DFT-r2SCAN gives Ti3MoRh2 (space group P4/mmm) an interband contribution to ε2 at 3 eV of 19 and an interband contribution to ε2 at 5 eV of 13.
DFT-r2SCAN gives Cu3Zn2 (space group C2/m) an interband contribution to ε2 at 3 eV of 11 and an interband contribution to ε2 at 5 eV of 5.4.
DFT-r2SCAN gives Mg2Au8Sn (space group Immm) an interband contribution to ε2 at 0.5 eV of 119, an interband contribution to ε2 at 0.75 eV of 76, an interband contribution to ε2 at 1 eV of 41, an interband contribution to ε2 at 1.25 eV of 34, an interband contribution to ε2 at 1.5 eV of 25 and an interband contribution to ε2 at 2 eV of 18.
DFT-r2SCAN gives Ta2Al4C5 (space group R-3m) an interband contribution to ε2 at 0.5 eV of 28, an interband contribution to ε2 at 0.75 eV of 14, an interband contribution to ε2 at 1 eV of 8.2, an interband contribution to ε2 at 1.25 eV of 3.9, an interband contribution to ε2 at 1.5 eV of 2.9 and an interband contribution to ε2 at 2 eV of 5.1.
DFT-r2SCAN gives Pd5InAl4 (space group P4/mmm) an interband contribution to ε2 at 3 eV of 9.1 and an interband contribution to ε2 at 5 eV of 5.7.
DFT-r2SCAN gives La2RhAuGa (space group P21/m) an interband contribution to ε2 at 0.5 eV of 74, an interband contribution to ε2 at 0.75 eV of 54, an interband contribution to ε2 at 1 eV of 34, an interband contribution to ε2 at 1.25 eV of 26, an interband contribution to ε2 at 1.5 eV of 21 and an interband contribution to ε2 at 2 eV of 17.
r2SCAN+rVV10 gives InTaSe4 (space group C2/m) an interband contribution to ε2 at 3 eV of 4.9 and an interband contribution to ε2 at 5 eV of 8.0.
DFT-r2SCAN gives Y5IrAg4 (space group P4/mmm) an interband contribution to ε2 at 0.5 eV of 70, an interband contribution to ε2 at 0.75 eV of 38, an interband contribution to ε2 at 1 eV of 18, an interband contribution to ε2 at 1.25 eV of 9.1, an interband contribution to ε2 at 1.5 eV of 5.9 and an interband contribution to ε2 at 2 eV of 6.7.
DFT-r2SCAN gives Y3Mg2Ru (space group Cmmm) an interband contribution to ε2 at 3 eV of 9.8 and an interband contribution to ε2 at 5 eV of 6.6.
DFT-r2SCAN gives L10 NiPt (space group P4/mmm) an interband contribution to ε2 at 0.5 eV of 61, an interband contribution to ε2 at 0.75 eV of 51, an interband contribution to ε2 at 1 eV of 40, an interband contribution to ε2 at 1.25 eV of 32, an interband contribution to ε2 at 1.5 eV of 33 and an interband contribution to ε2 at 2 eV of 21.
r2SCAN+rVV10 predicts that SrRu4Bi12 (space group Im-3) has an interband contribution to ε2 at 3 eV of 21 and an interband contribution to ε2 at 5 eV of 7.3.
DFT-r2SCAN gives Sc2Pd2Zn (space group Immm) an interband contribution to ε2 at 0.5 eV of 55, an interband contribution to ε2 at 0.75 eV of 53, an interband contribution to ε2 at 1 eV of 30, an interband contribution to ε2 at 1.25 eV of 25, an interband contribution to ε2 at 1.5 eV of 19 and an interband contribution to ε2 at 2 eV of 12.